At the SevenNet-0 (machine-learned potential) level, Ti4Ga2GeC (space group P-6m2, No. 187) (2 + 2 superlattice) shows a ΔE_f of -0.65 eV atom⁻¹.
According to r2SCAN, Mg2PtSi2 (space group P4/mbm, No. 127) has a 5d-projected local density of states at the Fermi level per eV per platinum atom of 0.18 and a 3p-projected local density of states at the Fermi level per eV per silicon atom of 0.21.
According to PET-OMat-S (machine-learned potential), Zn3TeN4 (space group I-42m, No. 121) has a V/N of 13.0 Å³/atom.
According to r²SCAN+rVV10, C3H4ON2S (space group P-1, No. 2) has a ΔE_f of -0.30 eV atom⁻¹.